- NbCd3 (Pm-3m): DFT (r2SCAN) volume of the unit cell 78.13 Å³, number of formula units Z 1
- yttrium ruthenium silicide YRuSi (P-6m2, hexagonal): DFT (LDA) (remark: doubtful: it relaxed to a cell whose proportions differ from the given one's by over 8%) unit cell volume (3 atoms) 55.04 Å³
- lanthanum magnesium zinc nitride La2MgZnN (P4/mmm, tetragonal): rMS-RPBEl unit-cell volume (5 atoms) 114.3 Å³
- chromium titanium oxide Cr2Ti2O7 (P2_1/c, monoclinic): r²SCAN+U unit cell volume (Z = 4) 450.1 Å³
- CuMgPtO4 (P2/m): r²SCAN+rVV10 cell volume V 72.87 Å³, number of formula units Z 1, volume per atom 10.41 Å³
- rock-salt GaN: DFT (r2SCAN) cell volume (Z = 4) 75.40 Å³
- NiPd2Co intermetallic (I4/mmm, tetragonal): PET-OMat-S (machine-learned potential) conventional cell volume 105.6 Å³, number of atoms in the cell 8
- CdSn2As2 (R-3m): r²SCANh unit-cell volume (hexagonal axes, 15 atoms) 368.2 Å³
- ordered PbS0.5Te0.5 (R-3m, rhombohedral): DFT (PBEsol) volume of the unit cell (hexagonal axes) 703.6 Å³, number of atoms in the cell 24, volume per atom 29.32 Å³
- Pb3C2Ge (Imm2): PET-OMat-S (machine-learned potential) unit cell volume (12 atoms) 279.3 Å³
- MgAuAl intermetallic (F-43m, cubic): DFT (r2SCAN) volume of the conventional unit cell 236.1 Å³, number of formula units Z 4
- cesium potassium lanthanum iodide CsK2LaI6 (R3, rhombohedral): DFT (PBEsol) cell volume V (hexagonal axes) 1528 Å³, number of formula units Z 3
- CsPbCl3 (P-1): r²SCAN+rVV10 cell volume V 677.6 Å³, number of atoms in the cell 20, volume per atom 33.88 Å³
- Zr4AgZn intermetallic (P4/mmm, tetragonal): DFT (r2SCAN) cell volume V 124.9 Å³, number of formula units Z 1, volume per atom 20.82 Å³
- TaNbPdPt intermetallic (P4mm, tetragonal): DFT (r2SCAN) unit cell volume (4 atoms) 66.48 Å³, volume per atom 16.62 Å³
- yttrium titanium tantalum oxide YTiTaO6 (Cm, monoclinic): DFT (r2SCAN) volume of the unit cell (Z = 2) 232.6 Å³
- indium gallium aluminum arsenide In2Ga2AlAs5 (R3m, rhombohedral): PET-OMAD-S (machine-learned potential) cell volume (hexagonal axes, 30 atoms) 749.0 Å³
- ordered PbGe0.5Sn0.5 (P-6m2, hexagonal): DFT (r2SCAN) unit cell volume (8 atoms) 278.5 Å³, volume per atom 34.81 Å³
- V3Ni (Pm-3n): DFT (PBEsol) volume of the conventional unit cell (Z = 2) 97.93 Å³, volume per atom 12.24 Å³
- ordered Ge0.25Si0.75O2 (P3, trigonal): rigid-ion Morse (force field) unit-cell volume (12 atoms) 211.4 Å³
- Hf3GaN (Cmcm): DFT (r2SCAN) cell volume (Z = 4) 326.4 Å³, volume per atom 16.32 Å³
- Ag3PSe4 (P-43m, cubic): OFR2 volume of the conventional unit cell 196.8 Å³, number of atoms in the cell 8
- tantalum tungsten molybdenum carbide TaWMo2C4 (P-6m2, hexagonal): DFT (PBEsol) unit cell volume 96.77 Å³, number of formula units Z 1
- B2 PdCu (Pm-3m, cubic): PET-OMat-S (machine-learned potential) cell volume 27.24 Å³, number of formula units Z 1
- tantalum antimonide TaSb2 (C2/m, monoclinic): DFT (PBEsol) cell volume (12 atoms) 265.8 Å³
- BeB2S4 (P4_2/m, tetragonal): DFT (r2SCAN) cell volume V 336.1 Å³, number of atoms in the cell 14
- BaSr2Zn3O6 (C2): AM05 unit-cell volume (24 atoms) 376.4 Å³
- PtAu (P4/mmm): PET-OMAD-S (machine-learned potential) cell volume 31.76 Å³, number of atoms in the cell 2
- K2Ba3Nb2Re2O13 (Cmcm): DFT (r2SCAN) unit cell volume 1213 Å³, number of formula units Z 4
- gallium aluminum nitride GaAl3N4 (P3m1, trigonal): DFT (LDA) conventional cell volume 83.68 Å³, number of formula units Z 1
- SrNa2SiSSe3 (Cm): DFT (r2SCAN) unit cell volume (16 atoms) 392.9 Å³
- Rh4Pd intermetallic (Immm, orthorhombic): DFT (r2SCAN) cell volume V 139.4 Å³, number of atoms in the cell 10